Crystal	Space group	Functional	Result
ZrBaBr<sub>6</sub>	C2/m	r²SCAN+rVV10 shifted to the HSE06 gap	long-wavelength index of refraction 1.98; high-frequency dielectric constant 3.92; index of refraction n for 589 nm light 2.06; Δn (long-wavelength limit) 0.049; birefringence at 589 nm 0.057; V-number 15
BiHoRb<sub>2</sub>S<sub>4</sub>	P2/m	r²SCAN+rVV10 shifted to the HSE06 gap	long-wavelength index of refraction 2.43; high-frequency dielectric constant 5.88; index of refraction n for 589 nm light 2.60; Δn (long-wavelength limit) 0.184; birefringence at 589 nm 0.246; V-number 10
PuSrRb<sub>2</sub>O<sub>6</sub>	Fm-3m	r²SCAN shifted to the HSE06 gap + spin-orbit coupling	long-wavelength index of refraction 1.99; high-frequency dielectric constant 3.96; index of refraction n for 589 nm light 2.13; direct-transition absorption onset at α = 1 × 10⁴ cm⁻¹ 2.24 eV; calculated blueshift of the absorption onset from the bandgap 0.01 eV; direct-transition absorption onset at α = 10 × 10⁴ cm⁻¹ 3.95 eV
TlLiSeO<sub>4</sub>	P6<sub>3</sub>	r²SCAN shifted to the HSE06 gap	long-wavelength index of refraction 1.78; high-frequency dielectric constant 3.18; index of refraction n for 589 nm light 1.82; Δn (long-wavelength limit) 0.004; birefringence at 589 nm 0.004; V-number 34